DFT results

compound & space group & system & theory & remark & result & lab value \\
\hline
KNa3N4Cl2 & Cm & - & PET-MAD-S 1.6 (machine-learned potential) & - & heat of formation -0.9 eV atom⁻¹ & - \\
hashemite (BaCrO₄) & - & - & DFT (r2SCAN) & - & calculated min. direct gap 3.26 eV & band gap 2.63 eV \\
CsNa2Pb2Br7 & I4/mmm & - & r²SCAN+rVV10 & - & absolute value of the nuclear quadrupole coupling constant of sodium 0.067 MHz; highest-frequency Na NQR line 0.033 MHz; Pb-site V_zz -2.70 ×10²¹ V/m²; asymmetry parameter of the electric field gradient at Pb 0.00 & - \\
AgAsS & Pnma & electrons & HSE06 with spin–orbit coupling & - & Seebeck coefficient (1e+18 cm⁻³ doping, 900 K) -231 μV K⁻¹; Seebeck coefficient (1e+19 cm⁻³ doping, 900 K) -418 μV K⁻¹; Seebeck coefficient (1e+20 cm⁻³ doping, 900 K) -252 μV K⁻¹; Seebeck coefficient (1e+21 cm⁻³ doping, 900 K) -81 μV K⁻¹ & - \\
Ga₂GeO₄F₂ & #62 & 600 K & DFT (r2SCAN) & - & a-axis lattice thermal conductivity 5.9 W/m·K; b-axis lattice thermal conductivity 5.8 W/m·K; lattice thermal conductivity along the c axis 5.8 W/m·K & - \\
Zr2CBi2 & R-3m & - & r²SCAN+rVV10 & - & atomic volume 23 Å^3/atom & - \\
Mg₂Zr₂Zn & #139 & - & DFT (r2SCAN) & - & heat of formation -0.1 eV atom⁻¹ & - \\
Mg₂Co₃Ni & #166 & - & DFT (r2SCAN) & metallic, and in good metals electrons carry most of the heat & bulk modulus divided by modulus of rigidity 2.18; longitudinal elastic wave velocity (v_l) 5.77 km/s; transverse sound velocity 3.08 km/s; Debye sound velocity v_D 3.44 km/s; Debye characteristic temperature 433 K; κ_ph,min 1.2 W/m·K & - \\